* Al2GeSe [I-42d]: PBEsol volume 23.6 Å^3/atom
* monoclinic Hg2InF8 [C2/m]: r2SCAN+rVV10 me* at 2° from [10−1] 0.97 m_e, me* at 22° from the ab-plane normal 7.3 m_e, effective mass of electrons along the crystallographic b axis 39 m_e
* tetragonal Hf4IrSi [P4/mcc]: r²SCAN Hf 5d orbital occupancy per atom 3.0, hafnium 5d band centre (filled states only, Fermi level at zero) -1.90 eV, Ir 5d orbital occupancy per atom 7.9, iridium 5d band centre (filled states only, Fermi level at zero) -3.44 eV, Si 3p orbital occupancy per atom 3.0, silicon 3p band centre (filled states only, Fermi level at zero) -3.19 eV
* orthorhombic FrLi2Bi [Pmmn]: r2SCAN+rVV10 nearest-neighbour Li–Li distance 2.85 angstrom, dNN(Li–Bi) 2.87 angstrom, dNN(Fr–Li) 3.74 angstrom
* trigonal TiV2S4Se2 [P-3m1]: PBEsol+DMFT highest long-lived on-site d-electron moment in the paramagnetic (PM) phase 0.672 μB, maximum equal-time d-shell moment 1.921 μB, quasiparticle mass renormalisation 1.629
* trigonal Hg3SSe2 [P3m1], +2% axial strain along [0001] at fixed cross-section: GAM strain-induced change in total energy 2.087 meV atom⁻¹, uniaxial stress (tension positive) 1.228 GPa
* Sn6Ge5Si5 [P3m1], -1% biaxial strain in the (0001) plane: PBEsol strain-induced change in total energy 2.600 meV atom⁻¹, mean biaxial stress (tension positive) -1.496 GPa
* monoclinic VTe2I2 [C2/m]: r2SCAN+D4 net spin moment 0.00 μB per atom